According to HSE06, Ni2In3 (P-3m1) (remark: without LO-TO splitting) has a highest zone-center phonon of 208 cm⁻¹. According to PBEsol, Al2In2SbAs3 (P-4m2) (remark: without LO-TO splitting) has a highest zone-center phonon of 345 cm⁻¹. At the PET-OMAD-S (machine-learned potential) level, Hf2N2S (P6_3/mmc) (remark: without LO-TO splitting) shows a highest zone-center phonon of 618 cm⁻¹. According to PBEsol, AlAuLa (C2/m) (remark: without LO-TO splitting) has a highest zone-center phonon of 291 cm⁻¹. According to rVV10, C50H48N6S2 (P-1) (remark: without LO-TO splitting) has a highest zone-center phonon of 3176 cm⁻¹. At the PBEsol level, AlCu14Mn (P4/mmm) (remark: without LO-TO splitting) shows a highest zone-center phonon of 309 cm⁻¹. At the r2SCAN level, FeGe2 (I4/mcm) (-1.6% uniaxial strain along [001]) (remark: without LO-TO splitting) shows a highest zone-center phonon of 334 cm⁻¹. According to r2SCANh, Sc2HgO4 (Fd-3m) (remark: without LO-TO splitting) has a highest zone-center phonon of 638 cm⁻¹.